Computed values

1. Cd6S2Se3Te in P3m1, No. 156: DFT (PBE) unit cell volume (Z = 1) 359.9 Å³, volume per atom 30.00 Å³
2. YGaN2 (yttrium gallium nitride) in P-4m2, No. 115: PET-MAD-S 1.6 (machine-learned potential) volume of the conventional unit cell 58.24 Å³, number of atoms in the cell 4
3. Cu2TiSe3 (copper titanium selenide) in P21/m, No. 11: r²SCAN+rVV10 unit cell volume 242.3 Å³, number of formula units Z 2, volume per atom 20.19 Å³
4. Ag-Mo compound AgMo3 in Cmmm, No. 65: SevenNet-l3i5 (machine-learned potential) unit cell volume 130.7 Å³, number of atoms in the cell 8
5. Rb2TlAgBr6 in Fm-3m: DFT (r2SCAN) unit-cell volume (Z = 4) 1360 Å³
6. NaLa12Sn2VO24 in R3, No. 146: DFT (r2SCAN) unit cell volume (hexagonal axes) 2008 Å³, number of atoms in the cell 120
7. CuPN2 in I-42d, No. 122: r²SCANh unit-cell volume (Z = 4) 152.5 Å³
8. Gd16Ga8O35 in P1: DFT (r2SCAN) unit cell volume 872.6 Å³, number of atoms in the cell 59, volume per atom 14.79 Å³
9. Sc-Pt-Pd-Zn compound Sc4PtPd2Zn in C2/m, No. 12: DFT (PBEsol) conventional cell volume (Z = 2) 280.7 Å³
10. Ni2PtAl3 in P-3m1: DFT (r2SCAN) unit cell volume 152.4 Å³, number of formula units Z 2
11. Na2CdGe2Se6 in Cc: DFT (r2SCAN) volume of the conventional unit cell (Z = 4) 1231 Å³, volume per atom 27.97 Å³
12. NaMn2InTe4 in I-42m: optB88-vdW unit cell volume 551.1 Å³, number of atoms in the cell 16, volume per atom 34.44 Å³
13. BAsO3 in R3, No. 146: DFT (PBE) unit cell volume (hexagonal axes, 15 atoms) 235.1 Å³
14. SrSc2HfO6 (strontium scandium hafnium oxide) in R3, No. 146: mBEEF volume of the unit cell (hexagonal axes, 30 atoms) 391.6 Å³
15. TaNbO5 (tantalum niobium oxide) in P21/m, No. 11: DFT (PBEsol) volume of the unit cell (Z = 2) 193.6 Å³
16. CaTiF6 (calcium titanium fluoride) in Fm-3m, No. 225: PET-OMAD-S (machine-learned potential) volume of the conventional unit cell 556.4 Å³, number of atoms in the cell 32, volume per atom 17.39 Å³
17. TaNb2C3 (tantalum niobium carbide) in Immm, No. 71: DFT (r2SCAN) unit-cell volume (12 atoms) 134.6 Å³
18. InBN2 in P3m1: DFT (PBEsol) unit cell volume 41.32 Å³, number of atoms in the cell 4, volume per atom 10.33 Å³
19. HfVCoSi2 (hafnium vanadium cobalt silicide) in I-4m2, No. 119: MACE-MPA-0 (machine-learned potential) unit cell volume (Z = 2) 153.9 Å³
20. BaWNF5 in Pna21, No. 33: hybrid DFT (HSE06) unit cell volume (Z = 4) 560.6 Å³
21. La24YIn7O48 (lanthanum yttrium indium oxide) in Cm, No. 8: r²SCANh cell volume V (Z = 2) 2626 Å³, volume per atom 16.41 Å³
22. V-Ni-Ir compound V5NiIr4 in P4/mmm, No. 123: DFT (r2SCAN) volume of the unit cell 134.3 Å³, number of formula units Z 1
23. SnBiSbTe4 in R3m, No. 160: rev-vdW-DF2 unit-cell volume (hexagonal axes, 21 atoms) 704.6 Å³, volume per atom 33.55 Å³
24. MnVO3-I: r²SCAN+U conventional cell volume 106.1 Å³, number of atoms in the cell 10, volume per atom 10.61 Å³
25. CdCo3O4 (cadmium cobalt oxide) in P-4m2, No. 115: DFT (PBE) (remark: not the ground state) volume of the unit cell (Z = 1) 101.9 Å³
26. LaLuGa2O6 (lanthanum lutetium gallium oxide) in P4/mmm, No. 123: DFT (PBE) conventional cell volume (Z = 1) 115.1 Å³
27. Ge4N4OS in Cm, No. 8: MACE-MPA-0 (machine-learned potential) unit-cell volume (20 atoms) 296.3 Å³
28. CoHf4S8 (cobalt hafnium sulfide) in C2/m, No. 12: DFT (r2SCAN) unit cell volume (26 atoms) 521.8 Å³
29. NaBeAs (sodium beryllium arsenide) in P4/nmm, No. 129: DFT (PBE) volume of the conventional unit cell (Z = 2) 105.2 Å³
30. C10H12MnN2O6 in C2/c, No. 15: r²SCAN+rVV10 unit-cell volume 1022 Å³, number of formula units Z 4
31. CaZn3O4 (calcium zinc oxide) in Amm2, No. 38: DFT (r2SCAN) unit cell volume 219.3 Å³, number of formula units Z 2, volume per atom 13.71 Å³
32. Ba-Ag-Al compound BaAg3Al5 in Cmcm, No. 63: revTPSS volume of the unit cell (36 atoms) 741.6 Å³